First-principles data

* Gd$_{3}$CuO$_{6}$ (space group P$\bar{1}$): harmonic phonons (r2SCAN+U, with PBEsol's Born charges) lowest vibrational frequency among modes that double the unit cell (r2SCAN with Hubbard U, negative for an unstable mode) -34 cm^-1, r2SCAN+U maximum zone-center phonon frequency without the nonanalytic correction 629 cm^-1, lowest phonon frequency ω$_{min}$ in r2SCAN+U (negative if imaginary, otherwise set to 0) -34 cm^-1, r2SCAN+U frequency of the lowest zone-center optical mode (imaginary reported as negative) 73 cm^-1, upper limit of the r²SCAN+U phonon spectrum 648 cm^-1